crystal; symmetry; theory; remark; result
Cu2ZnSnS4; I-4; r2SCAN; -; "elastic tensor component C11 102 GPa; elastic tensor component C12 63.9 GPa; elastic tensor component C13 64.4 GPa; elastic tensor component C33 104 GPa; elastic tensor component C44 45.3 GPa; elastic tensor component C66 44.7 GPa"
Mn5S8; C2/m; r2SCAN; -; elastic tensor component C46 0.1 GPa
BaGdCl5; C2/c; r2SCAN+rVV10; -; "elastic tensor component C11 75.1 GPa; elastic tensor component C12 31.6 GPa; elastic tensor component C13 34.8 GPa; elastic tensor component C22 74.1 GPa; elastic tensor component C23 29.0 GPa; elastic tensor component C33 66.8 GPa"
Tm3Pt2Ga9; Immm; r2SCAN; -; "elastic tensor component C11 179 GPa; elastic tensor component C12 63.2 GPa; elastic tensor component C13 66.7 GPa; elastic tensor component C22 149 GPa; elastic tensor component C23 65.4 GPa; elastic tensor component C33 209 GPa"
Ag2Mg3F8; C2/m; r2SCAN; -; "elastic tensor component C44 21.6 GPa; elastic tensor component C55 17.2 GPa; elastic tensor component C66 7.0 GPa; elastic tensor component C15 4.9 GPa; elastic tensor component C25 0.0 GPa; elastic tensor component C35 12.0 GPa"
Y4BiTe3; I4/mmm; r2SCAN+rVV10; -; "elastic tensor component C11 168 GPa; elastic tensor component C12 16.0 GPa; elastic tensor component C13 15.8 GPa; elastic tensor component C33 168 GPa; elastic tensor component C44 15.5 GPa; elastic tensor component C66 15.3 GPa"
CdZnTeSe; Cc; r2SCAN+rVV10; -; "elastic tensor component C11 85.0 GPa; elastic tensor component C12 30.7 GPa; elastic tensor component C13 45.5 GPa; elastic tensor component C22 84.9 GPa; elastic tensor component C23 45.4 GPa; elastic tensor component C33 67.3 GPa"
Ti3SeCl7; P3; r2SCAN+U+rVV10; -; "elastic tensor component C11 60.8 GPa; elastic tensor component C12 15.6 GPa; elastic tensor component C13 5.4 GPa; elastic tensor component C33 25.2 GPa; elastic tensor component C44 5.1 GPa; elastic tensor component C14 0.1 GPa"
Hf4GaSi3; Pmm2; r2SCAN; -; "elastic tensor component C44 72.8 GPa; elastic tensor component C55 86.4 GPa; elastic tensor component C66 159 GPa"
La4InTe3; I4/mmm; r2SCAN+rVV10; -; "elastic tensor component C11 142 GPa; elastic tensor component C12 14.0 GPa; elastic tensor component C13 12.5 GPa; elastic tensor component C33 138 GPa; elastic tensor component C44 15.4 GPa; elastic tensor component C66 16.2 GPa"
C9H24Cl2N2O; P-1; r2SCAN+rVV10; -; "elastic tensor component C11 18.7 GPa; elastic tensor component C12 13.7 GPa; elastic tensor component C13 7.3 GPa; elastic tensor component C22 22.8 GPa; elastic tensor component C23 5.8 GPa; elastic tensor component C33 23.9 GPa"
C5H8N2O; P-1; r2SCAN+rVV10; -; "elastic tensor component C45 -0.6 GPa; elastic tensor component C46 0.1 GPa; elastic tensor component C56 2.1 GPa"
Y3Fe2Sn4; P-1; r2SCAN; -; "elastic tensor component C44 30.8 GPa; elastic tensor component C55 43.1 GPa; elastic tensor component C66 65.7 GPa; elastic tensor component C14 11.0 GPa; elastic tensor component C15 0.0 GPa; elastic tensor component C16 -6.2 GPa"
YRh3Si2; Imma; r2SCAN; -; "elastic tensor component C11 389 GPa; elastic tensor component C12 112 GPa; elastic tensor component C13 125 GPa; elastic tensor component C22 327 GPa; elastic tensor component C23 93.9 GPa; elastic tensor component C33 322 GPa"
C7H7NO5U; P-1; r2SCAN+rVV10; -; "elastic tensor component C45 2.8 GPa; elastic tensor component C46 2.3 GPa; elastic tensor component C56 4.9 GPa"
C3H5ClCu2N4S; C2/c; r2SCAN+rVV10; -; elastic tensor component C46 -0.2 GPa
Sc2Ni3Cu4; Fmmm; r2SCAN; elastically unstable; "elastic tensor component C44 71.1 GPa; elastic tensor component C55 -61.6 GPa; elastic tensor component C66 71.5 GPa"
Sc3Au2; P4/mbm; r2SCAN; -; "elastic tensor component C11 123 GPa; elastic tensor component C12 101 GPa; elastic tensor component C13 81.8 GPa; elastic tensor component C33 122 GPa; elastic tensor component C44 39.1 GPa; elastic tensor component C66 39.8 GPa"
La4GeP2Se; P2/m; r2SCAN+rVV10; -; elastic tensor component C46 18.3 GPa
BaTaNbS6; P3; r2SCAN+rVV10; -; elastic tensor component C15 -5.8 GPa
C2H6CoO6; P21/c; r2SCAN+U+rVV10; -; "elastic tensor component C44 18.4 GPa; elastic tensor component C55 13.5 GPa; elastic tensor component C66 17.7 GPa; elastic tensor component C15 -6.7 GPa; elastic tensor component C25 -3.6 GPa; elastic tensor component C35 0.8 GPa"
TaWTeSe3; Pm; r2SCAN+rVV10; -; "elastic tensor component C44 13.2 GPa; elastic tensor component C55 13.9 GPa; elastic tensor component C66 64.6 GPa; elastic tensor component C15 -3.5 GPa; elastic tensor component C25 3.1 GPa; elastic tensor component C35 -0.1 GPa"
Ni4Sb3Se5; R3; r2SCAN; -; elastic tensor component C15 -1.5 GPa
TaRhPt2; Amm2; r2SCAN; -; "elastic tensor component C44 135 GPa; elastic tensor component C55 90.1 GPa; elastic tensor component C66 89.1 GPa"
Ca2Pt2InGa3; Cm; r2SCAN; -; "elastic tensor component C11 96.9 GPa; elastic tensor component C12 55.3 GPa; elastic tensor component C13 35.3 GPa; elastic tensor component C22 153 GPa; elastic tensor component C23 83.8 GPa; elastic tensor component C33 100 GPa"
GdIr2B2; Fddd; r2SCAN; -; "elastic tensor component C11 228 GPa; elastic tensor component C12 166 GPa; elastic tensor component C13 214 GPa; elastic tensor component C22 347 GPa; elastic tensor component C23 139 GPa; elastic tensor component C33 263 GPa"
Mg3Pd3Zn2; Immm; r2SCAN; -; "elastic tensor component C44 55.3 GPa; elastic tensor component C55 71.8 GPa; elastic tensor component C66 71.1 GPa"
NiCuBi; P4/nmm; r2SCAN; -; "elastic tensor component C11 144 GPa; elastic tensor component C12 55.9 GPa; elastic tensor component C13 76.0 GPa; elastic tensor component C33 131 GPa; elastic tensor component C44 41.4 GPa; elastic tensor component C66 25.1 GPa"
BaAu2As2; P21/m; r2SCAN; -; elastic tensor component C46 1.0 GPa
metavariscite-type InPO4·2H2O; -; r2SCAN; -; "elastic tensor component C44 19.0 GPa; elastic tensor component C55 21.9 GPa; elastic tensor component C66 44.7 GPa; elastic tensor component C15 13.2 GPa; elastic tensor component C25 8.4 GPa; elastic tensor component C35 8.6 GPa"
CaLaAu2Sb2; P63/mmc; r2SCAN+rVV10; -; "elastic tensor component C11 134 GPa; elastic tensor component C12 71.8 GPa; elastic tensor component C13 37.4 GPa; elastic tensor component C33 76.9 GPa; elastic tensor component C44 30.3 GPa"
LaYCo4P4; P4/mmm; r2SCAN; -; "elastic tensor component C11 289 GPa; elastic tensor component C12 57.9 GPa; elastic tensor component C13 94.5 GPa; elastic tensor component C33 157 GPa; elastic tensor component C44 94.4 GPa; elastic tensor component C66 94.7 GPa"